When Fe2IrO6 (P42/mnm, No. 136) is calculated with r²SCAN+U, the formation energy is -1.28 eV atom⁻¹.

We ran DFT-r2SCAN on CdHg3Te8Zn4 (P3m1, No. 156) and found that its formation energy is -0.40 eV atom⁻¹.

When AsS4Tl5 (C2/m, No. 12) is calculated with r²SCAN+rVV10, the formation energy is -0.32 eV atom⁻¹.

When Cd3Hg2Se4Te (Imm2, No. 44) is calculated with DFT-HSE06, the formation energy is -0.55 eV atom⁻¹.